Calculated properties

[r2SCAN] Ni5Ru in Cmmm: intensity reflection coefficient at 450 nm = 67 %, intensity reflection coefficient at 550 nm = 67 %, intensity reflection coefficient at 633 nm = 69 %, intensity reflection coefficient at 650 nm = 70 %
[r2SCAN] intermetallic Pd4Cu in I4/mmm: intensity reflection coefficient at 450 nm = 64 %, intensity reflection coefficient at 550 nm = 67 %, intensity reflection coefficient at 633 nm = 71 %, intensity reflection coefficient at 650 nm = 71 %
[r2SCAN] intermetallic Hf2TiAl in P4/mmm: intensity reflection coefficient at 450 nm = 57 %, intensity reflection coefficient at 550 nm = 59 %, intensity reflection coefficient at 633 nm = 62 %, intensity reflection coefficient at 650 nm = 62 %
[r2SCAN] intermetallic Sr2Cu3GaSn4 in P-4m2: intensity reflection coefficient at 450 nm = 49 %, intensity reflection coefficient at 550 nm = 54 %, intensity reflection coefficient at 633 nm = 52 %, intensity reflection coefficient at 650 nm = 52 %
[r2SCAN] CaSc2In3 in P4/mmm: intensity reflection coefficient at 450 nm = 53 %, intensity reflection coefficient at 550 nm = 58 %, intensity reflection coefficient at 633 nm = 56 %, intensity reflection coefficient at 650 nm = 55 %
[r2SCAN] calcium magnesium aluminum germanide Ca3MgAl3Ge2 in P-62m: intensity reflection coefficient at 450 nm = 57 %, intensity reflection coefficient at 550 nm = 63 %, intensity reflection coefficient at 633 nm = 59 %, intensity reflection coefficient at 650 nm = 58 %
[r2SCAN] lanthanum manganese silver nitride La2MnAgN in P4/mmm: intensity reflection coefficient at 450 nm = 40 %, intensity reflection coefficient at 550 nm = 46 %, intensity reflection coefficient at 633 nm = 48 %, intensity reflection coefficient at 650 nm = 46 %
[r2SCAN] rhodium tin arsenide Rh2SnAs in P21/m: intensity reflection coefficient at 450 nm = 49 %, intensity reflection coefficient at 550 nm = 53 %, intensity reflection coefficient at 633 nm = 55 %, intensity reflection coefficient at 650 nm = 54 %
[r2SCAN] Nb2NiCu in P4/mmm: intensity reflection coefficient at 450 nm = 50 %, intensity reflection coefficient at 550 nm = 53 %, intensity reflection coefficient at 633 nm = 63 %, intensity reflection coefficient at 650 nm = 65 %
[r2SCAN] magnesium nickel phosphide MgNi4P2 in R-3m: intensity reflection coefficient at 450 nm = 53 %, intensity reflection coefficient at 550 nm = 53 %, intensity reflection coefficient at 633 nm = 50 %, intensity reflection coefficient at 650 nm = 49 %
[r2SCAN] intermetallic Nb2Pd4Au3 in C2/m: intensity reflection coefficient at 450 nm = 54 %, intensity reflection coefficient at 550 nm = 53 %, intensity reflection coefficient at 633 nm = 54 %, intensity reflection coefficient at 650 nm = 54 %
[r2SCAN+rVV10] yttrium rhodium telluride Y5RhTe4 in I4/mmm: intensity reflection coefficient at 450 nm = 34 %, intensity reflection coefficient at 550 nm = 26 %, intensity reflection coefficient at 633 nm = 22 %, intensity reflection coefficient at 650 nm = 22 %